First-principles data

## LuCuCoP2 [I-4m2]
WC results
unit cell volume: 135.8 Å³
number of atoms in the cell: 10

## yttrium niobate [P2₁/c]
SevenNet-0+D3(BJ) (machine-learned potential) results
unit cell volume: 160.9 Å³
number of atoms in the cell: 12

## Rb3I2 [R-3m]
rev-vdW-DF2 results
unit cell volume (hexagonal axes): 870.6 Å³
number of formula units Z: 3
volume per atom: 58.04 Å³

## Hf₂Se₆V [C2/m]
PBE+D3(BJ) results
unit cell volume (Z = 2): 402.5 Å³

## bismuth oxyfluoride [R-3m]
PBEsol results
unit cell volume (hexagonal axes, Z = 6): 275.4 Å³

## Ag₂InSb [R-3m]
r²SCAN+rVV10 results
unit cell volume (hexagonal axes, 12 atoms): 264.3 Å³

## BaCuSe₄Sn [I4mm]
PBEsol results
unit cell volume (Z = 2): 375.0 Å³

## double perovskite Ca₂FeMoO₆
r²SCAN results
unit cell volume: 229.0 Å³
number of formula units Z: 2